Simulation summary

r2SCAN + SOC run on ZnCo4Zr (F-43m) finished: orbital contribution to the Zr magnetic moment with spins oriented along the a axis = -0.015 Bohr magnetons, orbital contribution to the Co magnetic moment with spins oriented along the a axis = 0.078 Bohr magnetons
r2SCAN + SOC run on Co2CrMo (Fm-3m) finished: orbital contribution to the Mo magnetic moment with spins oriented along the a axis = -0.011 Bohr magnetons, orbital contribution to the Cr magnetic moment with spins oriented along the a axis = -0.019 Bohr magnetons, orbital contribution to the Co magnetic moment with spins oriented along the a axis = 0.047 Bohr magnetons
r2SCAN + SOC run on Pt12VY3 (P4/mmm) finished: orbital moment per V atom (M ∥ c) = 0.077 Bohr magnetons, orbital contribution to the V magnetic moment with spins oriented along the a axis = 0.039 Bohr magnetons
r2SCAN + SOC run on VPO4·H2O (C2/c) finished: μ_orb of V (spins ∥ b) = -0.031 Bohr magnetons
r2SCAN + SOC run on CrGeON (P4/mmm) finished: orbital contribution to the Cr magnetic moment with spins oriented along the a axis = -0.025 Bohr magnetons
r2SCAN + SOC run on Co4LaBaAs4 (P4/mmm) finished: orbital moment per Co atom (M ∥ c) = 0.036 Bohr magnetons, orbital contribution to the Co magnetic moment with spins oriented along the a axis = 0.041 Bohr magnetons
r2SCAN + SOC run on NiCr3Sb4 (P-3m1) finished: orbital contribution to the Ni magnetic moment with spins oriented along the a axis = 0.037 Bohr magnetons
r2SCAN + SOC run on KCr(C2O4)2·2H2O (C2/m) finished: μ_orb of Cr (spins ∥ b) = -0.026 Bohr magnetons
r2SCAN + SOC run on PdCoTi (C2/m) finished: μ_orb of Ti (spins ∥ b) = -0.008 Bohr magnetons, μ_orb of Co (spins ∥ b) = 0.056 Bohr magnetons, μ_orb of Pd (spins ∥ b) = 0.006 Bohr magnetons
r2SCAN + SOC run on Sn2CoSc2 (I4_1/amd) finished: orbital moment per Co atom (M ∥ c) = 0.036 Bohr magnetons, orbital contribution to the Co magnetic moment with spins oriented along the a axis = 0.044 Bohr magnetons
r2SCAN + SOC run on Ni15PdAl4 (P4/mmm) finished: orbital contribution to the Pd magnetic moment with spins oriented along the a axis = 0.034 Bohr magnetons
r2SCAN + SOC run on NbCoB (P-62m) finished: orbital moment per Co atom (M ∥ c) = 0.037 Bohr magnetons, orbital contribution to the Co magnetic moment with spins oriented along the a axis = 0.045 Bohr magnetons
r2SCAN + SOC run on CrFe4Ir (F-43m) finished: orbital contribution to the Cr magnetic moment with spins oriented along the a axis = 0.019 Bohr magnetons, orbital contribution to the Fe magnetic moment with spins oriented along the a axis = 0.058 Bohr magnetons, orbital contribution to the Ir magnetic moment with spins oriented along the a axis = 0.067 Bohr magnetons
r2SCAN + SOC run on AuCo4Nb (F-43m) finished: orbital contribution to the Nb magnetic moment with spins oriented along the a axis = -0.014 Bohr magnetons, orbital contribution to the Co magnetic moment with spins oriented along the a axis = 0.073 Bohr magnetons, orbital contribution to the Au magnetic moment with spins oriented along the a axis = 0.006 Bohr magnetons
r2SCAN + SOC run on Cu3Au-type PtNi3 finished: orbital contribution to the Ni magnetic moment with spins oriented along the a axis = 0.035 Bohr magnetons, orbital contribution to the Pt magnetic moment with spins oriented along the a axis = 0.102 Bohr magnetons
r2SCAN + SOC run on FeMnTiHf (P4mm) finished: orbital contribution to the Mn magnetic moment with spins oriented along the a axis = -0.012 Bohr magnetons